Computed values

[r²SCAN] CaPd4Zn2 (Fmmm): 400–700 nm absorption cross section per volume of a sphere in water in the small-particle limit = 20 μm²/μm³, 700–1350 nm absorption cross section per volume of a sphere in water in the small-particle limit = 5.1 μm²/μm³
[r²SCAN] monoclinic La2PtSn3 intermetallic (Cm): 400–700 nm absorption cross section per volume of a sphere in water in the small-particle limit = 14 μm²/μm³, 700–1350 nm absorption cross section per volume of a sphere in water in the small-particle limit = 4.8 μm²/μm³
[r²SCAN] monoclinic La8Mg2Zn intermetallic (C2/m): 400–700 nm absorption cross section per volume of a sphere in water in the small-particle limit = 17 μm²/μm³, 700–1350 nm absorption cross section per volume of a sphere in water in the small-particle limit = 3.9 μm²/μm³
[r²SCAN] Y3PSe2 (Immm): 400–700 nm absorption cross section per volume of a sphere in water in the small-particle limit = 20 μm²/μm³, 700–1350 nm absorption cross section per volume of a sphere in water in the small-particle limit = 21 μm²/μm³